Calculated properties

| crystal | symmetry | theory | result | measured |
|---|---|---|---|---|
| W6Co16Ge6Si | Fm-3m, No. 225 | PBE | lattice constant a 11.22 Å | - |
| LaB6 | Pm-3m, No. 221 | PBEsol | lattice constant a 4.130 Å; density 4.803 g/cm³; mean distance to the nearest neighbour 1.847 Å; shortest distance from B to its first shell of neighbours 1.649 Å; longest distance from B to its first shell of neighbours 1.754 Å | a = 4.157 Å (296 K), density = 4.7 g/cm³ |